Simulation summary

Formula; Symmetry; Functional; Result
Hf₄ZrPd; P4/mmm; r2SCAN meta-GGA; "E_above_hull 49 meV atom⁻¹; E_coh 6.09 eV/atom; total DOS at the Fermi energy 0.92 per eV per atom; band value of the electronic specific heat coefficient 13.02 mJ/(mol K²); ρ_calc 11.99 g/cm3; ΔE_f with SOC -0.218 eV/atom"
La₂PdN; Cmcm; r2SCAN meta-GGA; "E_above_hull 56 meV atom⁻¹; E_coh 5.32 eV/atom; total DOS at the Fermi energy 0.50 per eV per atom; band value of the electronic specific heat coefficient 4.72 mJ/(mol K²); ρ_calc 7.54 g/cm3"
Zn₄BeS₅; I4̄m2; r2SCAN meta-GGA; "constant-volume heat capacity at 50 K 48 J/(mol K); constant-volume heat capacity at 100 K 112 J/(mol K); constant-volume heat capacity at 200 K 189 J/(mol K); constant-volume heat capacity at 298 K 218 J/(mol K); constant-volume heat capacity at 600 K 241 J/(mol K); constant-volume heat capacity at 1000 K 246 J/(mol K)"
Pt₃PdTe₈; R3̄m; PBEsol+DMFT; electronic heat capacity coefficient 8.88 mJ/(mol K²)